Simulation summary

| Formula | System | Method | γ_(001) for the most stable termination [J/m²] |
|---|---|---|---|
| Ca3Al2Si3O12 garnet | face: (0 0 1) | r²SCAN | 1.47 |